DFT results

We ran r2SCAN+rVV10 on a film of trigonal Sb$_{2}$Te(0001) on tetragonal CaHCl(001) and found that its shortest interatomic distance across the interface is 3.64 angstrom and its interface dipole (ID) is 0.210 eV. We ran DFT (r2SCAN) on tetragonal SrAlCmO$_{4}$ [No. 107] and found that its largest spin magnetic moment in an atom-centered sphere is 6.45 μ_B. When the cubic GaAs(100)/cubic BN(100) heterointerface is calculated with r2SCAN+rVV10 with HSE06 band edges, the valence band offset E$_{v}$(film) − E$_{v}$(substrate) is 2.89 eV and the conduction band offset E$_{c}$(film) − E$_{c}$(substrate) is -1.60 eV. When monoclinic Br$_{4}$CdGaI [No. 12] is calculated with r2SCAN+rVV10, the principal component of the electric field gradient at the cadmium site is -2.71 ×10²¹ V/m², the EFG asymmetry (Cd) is 0.86, the principal component of the electric field gradient at the gallium site is -8.15 ×10²¹ V/m², the EFG asymmetry (Ga) is 0.70, the Ga NQCC (absolute value) is 33.7 MHz and the max. NQR freq. (Ga) is 18.2 MHz. We ran HSEsol on a (10$\bar{1}$1) slab of rhombohedral Cr$_{6}$Ta$_{7}$ [No. 166] (12.6 Å thick film) and found that its density of states within about 0.2 eV of the Fermi energy is 0.615 states/eV per atom. We ran r2SCAN+U on Sr4MnTaO8 [Cmmm] and found that its hole effective mass along a is 0.49 m₀ and its hole effective mass along c is 0.49 m₀. We ran DFT (r2SCAN) on monoclinic CdK$_{6}$Pb$_{8}$ [No. 12] and found that its electronic density of states N(E$_{F}$) with SO coupling is 0.06 per eV per atom. When hexagonal MoSiTa [No. 189] is calculated with DFT (r2SCAN), the a-axis lattice constant is 6.918 angstrom, the unit-cell parameter c is 3.317 angstrom, the crystallographic density D$_{x}$ is 11.05 g/cc and the nearest-neighbor distance averaged over all atoms is 2.558 angstrom. When tetragonal Cu$_{2}$La$_{2}$O$_{2}$SSe [No. 99] is calculated with DFT (r2SCAN), the isochoric specific heat capacity (298 K) is 0.331 J/(g K). When YCoB5O10 [P21/c] is calculated with hybrid DFT (HSE06), the highest Co on-site moment magnitude within atom-centered spheres is 2.63 μ_B. We ran r2SCAN+rVV10 on rhombohedral InNiO$_{6}$Sc$_{2}$ [No. 146] and found that its net spin moment is 0.10 μB per atom. We ran r2SCAN+rVV10 on monoclinic C$_{7}$H$_{6}$ClN$_{5}$ [No. 14] and found that its electron effective mass in a direction tilted 6 degrees from the c axis is 2.5 m₀, its b-axis electron effective mass is 6.6 m₀ and its electron effective mass m* along a direction tilted 6° from the reciprocal axis a* is 7.1 m₀. We ran DFT (r2SCAN) on orthorhombic LaMg$_{2}$Ru [No. 63] and found that its La–Ru nearest-neighbor distance is 2.40 angstrom and its Mg–Ru nearest-neighbor distance is 2.78 angstrom. We ran DFT (r2SCAN) on orthorhombic C$_{4}$GaTi$_{6}$ [No. 63] (remark: metallic, and in good metals electrons carry most of the heat) and found that its Pugh ratio (K/G) is 1.39, its compressional wave velocity is 8.70 km/s, its shear-wave speed c$_{s}$ is 5.27 km/s, its average acoustic velocity is 5.82 km/s, its Debye temperature is 758 K and its minimum lattice contribution to the thermal conductivity is 2.0 W m⁻¹ K⁻¹. When Y2W2O7 [R3m] is calculated with hybrid DFT (HSE06), the calculated band-gap energy is 0.15 eV. We ran HSE03 on Cr3NbHf2N6 [P3m1] and found that its calculated band-gap energy is 0.00 eV. When the (100) surface of Heusler ScPd2Al [Fm-3m] (ending in half a plane of Pd over ScAl) is calculated with DFT (r2SCAN), the workfunction is 4.29 eV. We ran optB86b-vdW on RbMg4Sb3 [P4/mmm] and found that its heat of formation is -0.50 eV per atom. When Zr$_\text{Hf}$ (13-fold site) in monoclinic Ge$_{2}$Hf$_{3}$Pd$_{4}$Si$_{2}$ [No. 12] (1 out of 9) is calculated with r2SCAN+SOC (remark: doubtful: it includes the strain energy of another functional's geometry), the substitutional energy is -0.30 eV. We ran DFT (r2SCAN) on K₃ErSi₃O₈(OH)₂ [Pnma] and found that its valence-band separation E$_{v1}$ − E$_{v2}$ is 0.00 eV. We ran r2SCAN+SOC on hexagonal Co$_{3}$Mo$_{4}$ [No. 191] and found that its MAE density is -3.06 MJ/m³, its anisotropy energy E$_{ani}$ is -0.60 meV per magnetic atom and its net spin magnetization is 0.61 T. When orthorhombic Al$_{2}$Y$_{3}$Zn$_{9}$ [No. 71] is calculated with DFT (r2SCAN), the cell volume per atom is 17.7 Å3/atom. We ran r2SCAN+rVV10 on tetragonal CsO$_{4}$SeTl [No. 82] and found that its valence-band separation E$_{v1}$ − E$_{v2}$ is 0.61 eV. When the 119Sn Mössbauer resonance in tetragonal In$_{8}$Mg$_{5}$Sn [No. 82] is calculated with DFT (r2SCAN), the isomer shift (IS) at the Sn site relative to CaSnO$_{3}$ or SnO$_{2}$ is 2.91 mm/s, the Mössbauer quadrupole splitting of tin is 0.10 mm/s, the principal component of the electric field gradient at the tin site is -1.26 ×10²¹ V/m² and the EFG asymmetry (Sn) is 0.00. When a (010) slab of orthorhombic Al$_{3}$PtRu$_{2}$ [No. 65] (12.6 Å thick film) is calculated with DFT (r2SCAN), the density of states within about 0.2 eV of the Fermi energy is 0.338 states/eV per atom. When tetragonal Mg$_{5}$Se$_{4}$Te [No. 119] is calculated with r2SCAN and r2SCAN+rVV10, the static dielectric constant κ is 6.8. When half-Heusler AuMnSb is calculated with DFT (r2SCAN), the Re(ε) at 633 nm is -3.7 and the Im(ε) at 633 nm is 21. We ran DFT (r2SCAN) on tetragonal AsCa$_{2}$Ge$_{3}$Pt$_{4}$ [No. 115] and found that its As NQCC (absolute value) is 58.3 MHz and its max. NQR freq. (As) is 29.1 MHz. We ran DFT (r2SCAN) on tetragonal BiMn$_{2}$Pt$_{9}$ [No. 123] and found that its Mn-projected spin moment magnitude from a calculation with spin-orbit coupling is 4.14 μ_B and its total m$_{s}$ (with SOC) is 9.67 μB per formula unit. When negative charge carriers (e⁻) in orthorhombic HfO$_{2}$ [No. 61] is calculated with HSE06+SOC, the maximum power factor divided by relaxation time at 300 K is 4.8 ×10¹⁰ W/(m K² s) and the maximum power factor divided by relaxation time at 600 K is 14 ×10¹⁰ W/(m K² s). We ran r2SCAN+U on cubic F$_{6}$TiV [No. 225] and found that its net spin moment is 0.38 μB per atom. When amorphous Sn44Si29Zn15In12 oxide is calculated with r2SCAN+rVV10 (remark: a learned potential made the glass), the dens. is 5.281 g/cc, the Young's modulus is 98.827 GPa, the mean coordination of the cations is 5.102, the mean nearest-neighbour bond distance is 1.966 angstrom and the ΔE$_{form}$ is -2.077 eV per atom.